Computed values

According to HSE06 + SOC, mobile electrons in magnesium sulfide (R3m) has a thermopower S with 1e+20 carriers/cm³ at room temperature of -39 μV/K.
According to DFT (r2SCAN), LiMoO6P (Pbcn) has an absolute value of the nuclear quadrupole coupling constant of molybdenum of 5.18 MHz, a highest zero-field quadrupole resonance frequency of the Mo nuclei of 1.39 MHz, an EFG tensor eigenvalue V_zz for P of -2.69 ×10²¹ V/m² and a P quadrupolar asymmetry parameter η_Q of 0.99.
At the SevenNet-0 (machine-learned potential) level, Ga2In3AsSb4 (Imm2) shows a ΔE_f of -0.1 eV atom⁻¹.
At the DFT (r2SCAN) level, AlLaCa (P6_3/mmc) shows an avg. Bader charge (Ca) of 1.19 e, an avg. Bader charge (La) of 0.93 e and an avg. Bader charge (Al) of -2.12 e.